DFT results

Task: estimate the r²SCAN result for Y4GaSiN (Cmcm).
Answer: EFG Vzz (Ga) -3.16 ×10²¹ V/m², quadrupole asymmetry parameter for gallium 0.04, abs(CQ) for Ga 13.1 MHz, highest pure quadrupole resonance frequency of gallium 6.54 MHz, EFG Vzz (Si) -2.22 ×10²¹ V/m² and quadrupole asymmetry parameter for silicon 0.01

Q: What does r²SCAN give for ordered ScMg0.5Zn2.5 (Amm2)?
A: The EFG Vzz (Mg) is 1.21 ×10²¹ V/m², the quadrupole asymmetry parameter for magnesium is 0.19, the abs(CQ) for Mg is 5.80 MHz and the highest pure quadrupole resonance frequency of magnesium is 1.73 MHz.

Task: estimate the r²SCAN+U result for Li3Mn3CrO8 (C2/m).
Answer: EFG Vzz (Cr) -2.26 ×10²¹ V/m², quadrupole asymmetry parameter for chromium 0.89, abs(CQ) for Cr 8.21 MHz and highest pure quadrupole resonance frequency of chromium 4.61 MHz

Task: estimate the r²SCAN+U result for SrAlCr2O8 (Cm).
Answer: EFG Vzz (Sr) -10.4 ×10²¹ V/m², quadrupole asymmetry parameter for strontium 0.04, abs(CQ) for Sr 76.4 MHz, highest pure quadrupole resonance frequency of strontium 12.7 MHz, EFG Vzz (Al) -0.34 ×10²¹ V/m² and quadrupole asymmetry parameter for aluminum 0.03

Q: What does r²SCAN+rVV10 give for Ba2CaAs2 (P21/c)?
A: The EFG Vzz (Ca) is 1.19 ×10²¹ V/m², the quadrupole asymmetry parameter for calcium is 0.30, the abs(CQ) for Ca is 1.17 MHz and the highest pure quadrupole resonance frequency of calcium is 0.249 MHz.

Task: estimate the r²SCAN+rVV10 result for LiSrTeBr (R-3m).
Answer: EFG Vzz (Li) 0.00 ×10²¹ V/m², EFG Vzz (Sr) 1.81 ×10²¹ V/m², quadrupole asymmetry parameter for strontium 0.00, abs(CQ) for Sr 13.4 MHz, highest pure quadrupole resonance frequency of strontium 2.23 MHz and EFG Vzz (Te) -0.23 ×10²¹ V/m²

Q: What does r²SCAN give for Ce6CO5 (C2/m)?
A: The EFG Vzz (C) is -0.06 ×10²¹ V/m² and the quadrupole asymmetry parameter for carbon is 0.58.

Q: What does r²SCAN give for Ca3MgAu3 (Cmcm)?
A: The EFG Vzz (Mg) is 2.18 ×10²¹ V/m², the quadrupole asymmetry parameter for magnesium is 0.02, the abs(CQ) for Mg is 10.5 MHz and the highest pure quadrupole resonance frequency of magnesium is 3.15 MHz.

Q: What does r²SCAN give for Co2PdSe4 (Fd-3m)?
A: The EFG Vzz (Co) is -1.11 ×10²¹ V/m², the quadrupole asymmetry parameter for cobalt is 0.00, the abs(CQ) for Co is 11.2 MHz, the highest pure quadrupole resonance frequency of cobalt is 2.41 MHz, the EFG Vzz (Pd) is 0.00 ×10²¹ V/m² and the EFG Vzz (Se) is 6.69 ×10²¹ V/m².

Task: estimate the r²SCAN result for Ba2MgAl3Sn4 (P-4m2).
Answer: EFG Vzz (Ba) 1.25 ×10²¹ V/m², quadrupole asymmetry parameter for barium 0.53, abs(CQ) for Ba 7.16 MHz, highest pure quadrupole resonance frequency of barium 3.74 MHz, EFG Vzz (Mg) -0.19 ×10²¹ V/m² and quadrupole asymmetry parameter for magnesium 0.00

Q: What does r²SCAN give for BaSr3Ag (Pm-3m)?
A: The EFG Vzz (Ba) is 0.00 ×10²¹ V/m² and the EFG Vzz (Ag) is 0.00 ×10²¹ V/m².

Task: estimate the r²SCAN result for Zr5RuRh2 (Pbam).
Answer: EFG Vzz (Ru) -2.71 ×10²¹ V/m², quadrupole asymmetry parameter for ruthenium 0.16, abs(CQ) for Ru 30.1 MHz, highest pure quadrupole resonance frequency of ruthenium 8.99 MHz, EFG Vzz (Rh) -2.36 ×10²¹ V/m² and quadrupole asymmetry parameter for rhodium 0.37

Task: estimate the r²SCAN result for Li2Pd (P6/mmm).
Answer: EFG Vzz (Li) 0.02 ×10²¹ V/m², EFG Vzz (Pd) -7.77 ×10²¹ V/m², quadrupole asymmetry parameter for palladium 0.00, abs(CQ) for Pd 124 MHz and highest pure quadrupole resonance frequency of palladium 37.2 MHz

Task: estimate the r²SCAN result for HoMn6Ge6 (P6/mmm).
Answer: EFG Vzz (Mn) -4.27 ×10²¹ V/m², quadrupole asymmetry parameter for manganese 0.72, abs(CQ) for Mn 34.1 MHz and highest pure quadrupole resonance frequency of manganese 9.44 MHz

Task: estimate the r²SCAN result for YPt4Au (F-43m).
Answer: EFG Vzz (Y) 0.00 ×10²¹ V/m²

Task: estimate the r²SCAN result for W2Mn3Si (R-3m).
Answer: EFG Vzz (W) -8.30 ×10²¹ V/m², quadrupole asymmetry parameter for tungsten 0.00, EFG Vzz (Mn) -3.09 ×10²¹ V/m², quadrupole asymmetry parameter for manganese 0.25, abs(CQ) for Mn 24.7 MHz and highest pure quadrupole resonance frequency of manganese 7.31 MHz